DFT results

Task: estimate the GGA-PBEsol result for CaCu5-type Fe₅Y (space group P6/mmm).
Answer: electron phonon coupling lambda (carriers by spin, minority) 0.38 and transport electron phonon coupling (carriers by spin, minority) 0.35

Task: estimate the r²SCAN result for LaSn₂ (space group Cmmm).
Answer: electron phonon coupling lambda 0.53, three lowest branches share of lambda 34 %, superconducting temperature 0.84 K, superconducting temperature anisotropic 0.89 K, superconducting temperature by McMillan's formula 0.97 K and superconducting temperature by Allen and Dynes formula 1.0 K